DFT results

Task: estimate the r²SCAN+rVV10 result for V2TeSe3 in P-6m2, #187.
Answer: net magnetic moment μ 0.00 μB/atom

Task: estimate the HSE06 result for La11AuNb4O28 in P1, #1.
Answer: net magnetic moment μ 0.00 μB/atom

Q: What does r²SCAN+rVV10 give for Cs2RuBr5Cl in I4mm, #107?
A: The net magnetic moment μ is 0.00 μB/atom.

Q: What does r²SCAN+D3(BJ) give for NiGa2S4 in C2/m, #12 ((001)-plane biaxial strain: -3%)?
A: The net magnetic moment μ is 0.00 μB/atom.

Q: What does HSE06+D3 give for Cu3NbTe2Se2 in Cmm2, #35?
A: The net magnetic moment μ is 0.00 μB/atom.

Q: What does r2SCAN give for La2ZnRhO6 in R-3?
A: The net magnetic moment μ is 0.10 μB/atom.

Task: estimate the r2SCAN result for Ti2FeCo3GaGe in Cmme.
Answer: net magnetic moment μ 0.00 μB/atom

Q: What does r2SCAN give for Ba5AlRu2O11 in Pnma, #62?
A: The net magnetic moment μ is 0.00 μB/atom.